First-principles data

rhombohedral Ti3S3Se2Te (R3, rhombohedral) was studied in vdW-DF-C09, where its unit cell volume (hexagonal axes, 27 atoms) equals 562.8 Å³ and its volume per atom equals 20.84 Å³.
C16 NiZr2 (I4/mcm) was studied in HSE06, where its unit cell volume (12 atoms) equals 218.9 Å³ and its volume per atom equals 18.24 Å³.
orthorhombic La2GeSi2 (Cmcm, orthorhombic) was studied in r2SCAN, where its unit cell volume equals 476.0 Å³ and its number of atoms in the cell equals 20.
triclinic C2H2CuN3 (P-1, triclinic) was studied in r2SCAN+rVV10, where its cell volume V equals 640.6 Å³ and its number of atoms in the cell equals 64.
Within PET-OMat-S (machine-learned potential), orthorhombic RhW (Pmma, orthorhombic) is found to have a cell volume of 59.72 Å³ and a number of formula units Z of 2.
Within PET-OMAD-S (machine-learned potential), V7Rh (Im-3m) is found to have a volume of the unit cell of 207.0 Å³, a number of formula units Z of 2 and a volume per atom of 12.94 Å³.
trigonal EuLa3O4Se2 (P3m1, trigonal) was studied in r2SCAN, where its conventional cell volume (Z = 1) equals 203.0 Å³.
Within HSEsol+SOC, monoclinic Cu2TlCsBr2Cl2 (C2, monoclinic) is found to have a volume of the conventional unit cell (16 atoms) of 513.9 Å³.